According to hybrid DFT (HSE06), a N–vacancy defect pair (N_{S}–V_{Mo}) in 2H-MoS₂ (space group P6₃/mmc, No. 194) (remark: the host may rearrange around N_S–v_Mo(-3); N_S–v_Mo(-3) may not be converged; N_S–v_Mo can rearrange into a lower defect; shallow levels aren't counted) has a most negative thermodynamically stable charge state of -3 e.